First-principles data

compound & space group & system & theory & remark & result \\
\hline
Nd$_{2}$O$_{3}$(01-11)/BeSe(100) interface & - & - & r²SCAN+rVV10 & - & work of separation W$_{sep}$ 1.67 J/m2; shortest nearest-neighbor distance across the interface 1.51 Å; interfacial dipole -2.04 eV \\
ZrTiMoO$_{6}$ & #7 & - & r²SCAN+U shifted to the HSE06 gap & - & refractive index at 589 nm nearly parallel to a* 2.29; refractive index n$_{b}$ at 589 nm 2.35; refractive index at 589 nm at 10° to the c axis 2.57 \\
CaV$_{4}$O$_{6}$ & #11 & - & r²SCAN+U & not an altermagnet & current spin polarization along the optimal direction 0.00 %; maximum altermagnetic spin splitting 0.00 eV; average altermagnetic spin splitting 0.000 eV \\
MoRh$_{2}$Zn$_{2}$ & #65 & - & r2SCAN & - & minimum rhodium–zinc bond distance d$_{min}$ 2.61 Å; minimum molybdenum–rhodium bond distance d$_{min}$ 2.69 Å \\
Sb-doped CoSi$_{2}$/Si(001) interface with a half-filled Co plane (Sb on Si site) & - & 1.69 × 10¹⁴ atoms per square centimeter & HSE06 & an idealized interface; the same calculation in r2SCAN failed its lab check & barrier height for electrons (Φ$_{B}$,n) 0.80 eV; Schottky barrier height for holes 0.36 eV \\
SrCoN & #63 & - & r2SCAN & - & volumetric mass density 5.00 g/cc; energy relative to competing phases 11 meV atom⁻¹; cohesive energy 4.35 eV per atom \\
SrMg5Si2 & Immm & (121) surface & r2SCAN & - & work function Φ 3.65 eV \\
AlOCl/BiClTe van der Waals heterostructure & - & - & r²SCAN+rVV10 & - & interlayer adhesion energy 9.85 meV/Å^2; d$_{interlayer}$ 3.62 Å; interfacial dipole -0.0895 eV \\
Y$_{2}$TeSe$_{2}$ & #71 & N at the Se position (N$_{\mathrm{Se}}$) & r²SCAN+rVV10 with HSE06 band edges & further charges may be stable & number of unpaired electrons in the 0 charge state 1; number of unpaired electrons in the -1 charge state 0.00 \\
MnGa2AlS6 & C2/c & - & r2SCAN & - & minimum gallium–sulfur bond distance d$_{min}$ 2.26 Å; minimum manganese–sulfur bond distance d$_{min}$ 2.36 Å; minimum aluminum–sulfur bond distance d$_{min}$ 2.38 Å \\
WMo$_{5}$Al$_{2}$(001) surface & #115 & Mo-terminated, with Mo$_{2}$Al beneath and, on the other side, Mo$_{2}$Al-terminated, with W beneath & r2SCAN & - & mean surface excess energy per unit area 2.98 J/m2; mean tensile surface stress averaged over in-plane directions 2.5 N/m \\
Ca2Pt3Ga4Ge & P-4m2 & - & r2SCAN & - & density of states at the Fermi energy 0.43 per eV per atom \\
CaBi$_{2}$PtO$_{6}$ & #146 & - & r2SCAN & - & Frohlich constant for electrons 2.45; electron polaron binding energy E$_{p}$ 97 meV; conduction-band polaron mass 1.2 m0; hole polaron coupling constant (Froehlich alpha) 3.61; polaron binding energy E$_{p}$ (holes) 145 meV; polaronic hole mass 3.7 m0 \\
MgBeSi$_{2}$P$_{4}$ & #82 & Si antisite on the Be site (Si$_{\mathrm{Be}}$) & r²SCAN with HSE06 band edges & further charges may be stable & 0–0 transition energy for hole capture starting from charge state +1 1.37 eV; E$_{rel}$ (h⁺ capture at q = +1) 0.29 eV; avg. phonon energy (h⁺ capture at q = +1) 41 meV; lower-bound Huang-Rhys factor for capture of a hole by the defect with charge +1 7.1; classical barrier for nonradiative hole capture in charge state +1 0.98 eV; PL band maximum ħω_max for radiative capture of a VBM hole in charge state +1 1.08 eV \\
NiGaCrO$_{4}$ & #74 & - & r²SCAN+U & - & electron band mass 1.20 m0 \\
thortveitite-type Cd$_{2}$As$_{2}$O$_{7}$ & #12 & - & HSE06 & - & electronic contribution to the dielectric constant 3.22; refractive index (RI) 1.80; Δn 0.041; reflectance R (hν < E$_{g}$) 0.081; electronic polarizability volume 15.4 Å³ per formula unit \\
TaBSe & #63 & - & r²SCAN+rVV10 & - & volumetric mass density 10.15 g/cc; energy relative to competing phases 335 meV atom⁻¹; cohesive energy 6.33 eV per atom; electronic density of states at the Fermi level N(E$_{F}$) 0.35 per eV per atom \\
MnCaCl6 & No. 5 & isolated sheet, 2-layer & HISS & - & surface EA 6.61 eV \\
TiNi$_{6}$Ga & #123 & - & r2SCAN & the magnetic order is undecided & site magnetic moment (max.) 0.20 μB; magnetic polarization J 0.08 T; modulus of the electron spin polarization P(E$_{F}$) 71 %; E(lowest non-FM order) − E(FM) 2 meV per magnetic atom \\
Nb3Mo3SnSi & R3 & - & r2SCAN & - & bare intraband plasma frequency ħω_p 3.00 eV; lowest plasmon energy ħω_pl 20.36 eV; solar absorptivity of the opaque material 38 %; visible light transmittance of a 10 nm film 14 %; width of the hyperbolic frequency range 0.00 eV; mean interband ε″ (800–2500 nm) 54 \\
Ba2LaUO6 & I4/m & - & r²SCAN+U & - & unsigned quadrupole coupling constant (QCC) of La 8.43 MHz; max. NQR freq. (La) 1.81 MHz \\
CsIn$_{7}$S$_{9}$ & #59 & - & r²SCAN+rVV10 shifted to the HSE06 gap & - & refractive index for 589 nm light polarised parallel to the a-axis 2.59; refractive index n$_{b}$ at 589 nm 2.58; real part of the refractive index for E ∥ c at 589 nm 2.84 \\
MgZn$_{2}$O$_{3}$ & #44 & T/K = 300 & r2SCAN & - & κ$_{ph}$ 34 W/m·K; lattice thermal conductivity κ$_{pure}$ of isotopically pure material 36 W/m·K; polycrystalline lattice thermal conductivity (100 nm grain size) 16 W/m·K; phonon thermal diffusivity 12 mm²/s; ρc_v 2.72 MJ/(m³ K); heat-capacity-weighted anharmonic phonon linewidth as a percentage of frequency 0.97 \\
AmMoO$_{4}$Br & #2 & - & r2SCAN & - & ⟨V$_{Bader}$⟩(Am) 18.0 Å^3; ⟨V$_{Bader}$⟩(Mo) 10.9 Å^3; ⟨V$_{Bader}$⟩(O) 16.2 Å^3; ⟨V$_{Bader}$⟩(Br) 36.2 Å^3 \\